Computed values

When a (010) slab of bismuth nickel indium oxide Bi12NiIn3O28 (P1) is calculated with DFT (r2SCAN) (remark: may be polar), the surface energy is 0.6 J/m2.
When a (100) slab of tungsten arsenide W2As3 (C2/m) (outermost layer As, subsurface As, As and W) is calculated with DFT (r2SCAN), the surface energy is 0.7 J/m2.
We ran r²SCAN+D4 on a (10-17) slab of yttrium indium selenide YInSe3 (R3m) and found that its surface energy is 0.6 J/m2.
When the pyrite-type SnO2(201) surface is calculated with DFT (r2SCAN), the surface energy is 1.5 J/m2.
We ran r²SCAN+U on a (010) slab of MoO(PO4) (Cc) (outermost layer 2 O (out of MoO2), subsurface Mo (out of MoO2) and O) and found that its surface energy is 1.0 J/m2.
When a (100) slab of potassium vanadium oxide KV4O8 (I4/m) (outermost layer half a layer of K, subsurface O) is calculated with DFT (r2SCAN), the surface energy is 0.6 J/m2.
We ran r²SCAN+rVV10 on the ZnAl2GeN4(103) surface (I-42m) and found that its surface energy is 2.9 J/m2.
When the Hf3O3N2(110) surface (Cmcm) (outermost layer 2 N, subsurface O) is calculated with DFT (r2SCAN), the surface energy is 1.2 J/m2.
We ran r²SCAN+rVV10 on the CdGa4Sb4S(11-20) surface (R3m) (outermost layer CdGa4Sb4S, subsurface CdGa4Sb4S) and found that its surface energy is 0.6 J/m2.
When a (30-1) slab of praseodymium yttrium sulfide PrY3S6 (P2_1/m) (outermost layer S, subsurface 2 S) is calculated with DFT (r2SCAN), the surface energy is 0.7 J/m2.
When a (110) slab of hafnium oxide HfO2 (Pbcn) is calculated with DFT (r2SCAN), the surface energy is 1.6 J/m2.
When the RuIr2ZnGa2Ge2(103) surface (Pnn2) is calculated with DFT-PBEsol (remark: may be polar), the surface energy is 1.6 J/m2.
When a (010) slab of yttrium vanadium oxide YV3O9 (P2_1/m) is calculated with DFT (r2SCAN) (remark: perhaps lowered by a distortion), the surface energy is 0.6 J/m2.
When a (0001) slab of calcium thorium nitride CaTh3N4 (P6_3/mmc) is calculated with DFT (r2SCAN), the surface energy is 1.2 J/m2.
When a (12-32) slab of Cr5Ga intermetallic (P-3m1) is calculated with DFT (r2SCAN), the surface energy is 2.4 J/m2.
When the (11-2) surface of AlCl3 (C2/m) is calculated with DFT (r2SCAN), the surface energy is 0.1 J/m2.
We ran DFT (r2SCAN) on the Ag2CdZn3In2S8(01-1) surface (P1) and found that its surface energy is 0.4 J/m2.
When a (010) slab of barium copper bismuth sulfide Ba2Cu2BiS5 (C2/m) (4.0 Å slab) is calculated with DFT-PBEsol, the surface energy is 0.4 J/m2.
We ran r²SCAN+rVV10 on the Ba4P2O(010) surface (Pbca) and found that its surface energy is 0.6 J/m2.
When a (101) slab of CaIn intermetallic (I4/mmm) (outermost layer 2 In, subsurface Ca) is calculated with DFT (r2SCAN), the surface energy is 0.8 J/m2.
We ran DFT (r2SCAN) on a (10-10) slab of NaLi2Pb3 intermetallic (P6/mmm) and found that its surface energy is 0.4 J/m2.
We ran DFT (r2SCAN) on the (100) surface of Mn5Co (Cmmm) and found that its surface energy is 1.7 J/m2.
When a (051) slab of copper zinc oxide CuZn2O3 (Imm2) is calculated with DFT (r2SCAN) (remark: may be polar), the surface energy is 1.2 J/m2.
We ran DFT-PBEsol on a (100) slab of zirconium copper aluminum nitride Zr3Cu2AlN (Fd-3m) and found that its surface energy is 2.2 J/m2.